Simulation summary

Mn2CrGa [P4/mmm] | r²SCAN | formation energy from the elements: -0.10 eV atom⁻¹
SrFeCmHfO6 [F-43m] | r2SCAN+U | nearest-neighbour Fe–O distance: 1.97 Å | nearest-neighbour Hf–O distance: 2.03 Å | Cm–O nearest-neighbor distance: 2.83 Å | nearest-neighbour Sr–O distance: 2.83 Å
Co₅Ir [Pmmn, orthorhombic] | r²SCAN | mean Bader charge on cobalt atoms: 0.17 e | mean Bader charge on iridium atoms: -0.85 e
GeSeF [C2/m, monoclinic] | HSE | calculated band-gap energy: 2.45 eV
RhPt₆In [C2/m, monoclinic] | r²SCAN | Pt–Pt nearest-neighbor distance: 2.76 Å | nearest-neighbour Rh–Pt distance: 2.76 Å | nearest-neighbour Pt–In distance: 2.82 Å
Ca₂LaNi₈Pt [R3̄m, rhombohedral] | r2SCAN+SOC | spin magnetization: 0.16 T
monoclinic CaGe₂O₅ | HSE | calculated band-gap energy: 4.61 eV
cubic Sc2O3 [Ia-3], Si on Sc's site next to a vacancy of Sc | PBE0 | (4-/2-) CTL above the VBM: 6.03 eV
Mg₂MnPd₉ [P4/mmm, tetragonal] | r²SCAN | average Bader volume of Mg: 5.3 Å³ | average Bader volume of Mn: 10.8 Å³ | average Bader volume of Pd: 17.7 Å³
beryllium silicon nitride (BeSiN₂) [R3m, rhombohedral] | HSE | calculated band-gap energy: 3.18 eV
tricalcium tungstate (Ca₃WO₆) [P2₁/c, monoclinic], +2.4% biaxial strain in the (100) plane, other dimensions held | r2SCAN+D3(BJ)-ATM | strain energy: 13.84 meV/atom | mean in-plane stress σ_∥ (positive = tensile): 6.852 GPa
YIr₃Si₂ [P6/mmm, hexagonal] | r²SCAN | rigidity modulus: 127 GPa | elastic modulus: 320 GPa | Poisson ratio (ν): 0.26 | ρ_calc: 12.4 g/cc | bulk modulus (K): 223 GPa | universal anisotropy: 0.09
SrCaZn2F8 [I-4], at 300 K | r²SCAN | κ_ph: 1.6 W m-1 K-1 | monoisotopic lattice thermal conductivity: 1.6 W m-1 K-1 | lattice thermal conductivity κ_L for 100 nm grains: 1.5 W m-1 K-1 | phonon thermal diffusivity: 0.61 mm²/s | C_V per unit volume: 2.68 MJ/(m³ K) | heat-capacity-weighted mean anharmonic linewidth relative to frequency (%): 6.6
BaSn₂Ge₂ [I4/mmm, tetragonal] | r²SCAN | absorption cross section per unit volume of a small sphere in water from 400 to 700 nm: 13 μm²/μm³ | absorption cross section per unit volume of a small sphere in water from 700 to 1350 nm: 3.6 μm²/μm³
Mn₄SnS₈ [R3̄m, rhombohedral] | r²SCAN | formation energy from the elements: -0.75 eV atom⁻¹
Ca₂AcPaSb₄ [P2/m, monoclinic] | r2SCAN+rVV10 | Ac 6d electron count per atom (filled states): 2.1 | Ac 5f electron count per atom (filled states): 0.4 | occupied Ac 5f band center relative to the valence band maximum: -2.40 eV | Pa 6d electron count per atom (filled states): 2.9 | Pa 5f electron count per atom (filled states): 1.6 | occupied Pa 5f band center relative to the valence band maximum: -0.91 eV
ZnO(101̄0) (P6₃mc) on a HfO₂(001) (P4₂/nmc) substrate | r2SCAN+rVV10 | W_sep: 1.57 J/m2 | shortest interfacial contact distance: 1.95 Å | interfacial dipole: -0.794 eV
rhodium trifluoride (RhF₃) [R3̄c, rhombohedral] | r2SCAN+SOC (remark: The undoped crystal's own electrons and holes change the coefficient by 10 μV/K or more up to 10¹⁸ per cm³ at 900 K, and the second set's often at heavier doping and lower temperature too. Those values hang on the gap, and on giving electrons and holes the same relaxation time. r2SCAN usually makes a gap too narrow. HSE06 gives these bands a gap of 3.12 eV) | Seebeck tensor component S_aa at 900 K without doping: -456 μV/K | intrinsic Seebeck coefficient along the c axis at 900 K: -399 μV/K
Sr₂TaO₄ [I4/mmm, tetragonal] | HSE | maximum absolute site-projected moment within Ta spheres: 0.20 μB
AcMnCuH₆ [P6̄m2, hexagonal] | r²SCAN | Mn-projected spin moment magnitude from a calculation with spin-orbit coupling: 2.48 μB
MgFeAlO₄ [P4₁22, tetragonal] | r2SCAN+U | principal component of the electric field gradient at the magnesium site: 0.108 ×10²¹ V/m² | EFG asymmetry (Mg): 0.57 | Mg quadrupolar coupling magnitude: 0.522 MHz | max. NQR freq. (Mg): 0.148 MHz | principal component of the electric field gradient at the iron site: -3.23 ×10²¹ V/m² | EFG asymmetry (Fe): 0.18
Zr4CuP [P4/mcc], (332) surface | r²SCAN | work function: 3.84 eV
CsYSeS [P3̄m1, trigonal] | r2SCAN+rVV10 | principal component of the electric field gradient at the sulfur site: -0.68 ×10²¹ V/m² | EFG asymmetry (S): 0.00 | S quadrupolar coupling magnitude: 1.14 MHz | max. NQR freq. (S): 0.570 MHz
MgNiO₃ [R3̄, rhombohedral], neutral native oxygen interstitial (Oᵢ), 40-atom cell | HSE | calculated largest energy gap near the Fermi level: 2.611 eV | calculated ε(lowest unoccupied) − ε(highest occupied): 2.611 eV